Calculated properties

Within GGA-PBEsol, tetragonal Li2K2SeTe (P4mm, #99) is found to have a cell volume V (6 atoms) of 158.5 Å³.